First-principles data

Q: What does r²SCAN+rVV10 give for PtF4 (space group Fdd2)?
A: The magnetization M is 0.0 μB per atom.

Task: estimate the r²SCAN result for Rb2Mn5S6 (space group Cm).
Answer: magnetization M 0.0 μB per atom

Q: What does r²SCAN+rVV10 give for CdHg₂SbF₆ (space group P3̄1m)?
A: The magnetization M is 0.0 μB per atom.

Task: estimate the PBE0 result for ZrSiO4 (space group I41/amd).
Answer: magnetization M 0.0 μB per atom

Q: What does r²SCAN give for TlAsSe2 (space group Cm)?
A: The magnetization M is 0.0 μB per atom.

Task: estimate the r²SCAN result for OsBaGe₃ (space group I4mm).
Answer: magnetization M 0.0 μB per atom

Q: What does r²SCAN+U give for MnNiMgF₆ (space group P4₂nm) (remark: the magnetic order is undecided)?
A: The magnetization M is 0.0 μB per atom.

Q: What does r²SCAN+rVV10 give for NO₂Br (space group Pnma)?
A: The magnetization M is 0.0 μB per atom.

Q: What does r²SCAN give for cesium auride oxide (space group P6₃/mmc)?
A: The magnetization M is 0.0 μB per atom.

Q: What does HSE give for Al₂CsOF₅ (space group I4₁md)?
A: The magnetization M is 0.0 μB per atom.

Q: What does r²SCAN give for MgIrAl (space group Fdd2)?
A: The magnetization M is 0.0 μB per atom.

Q: What does r²SCAN give for Zn₂NCl (space group R3̄m)?
A: The magnetization M is 0.0 μB per atom.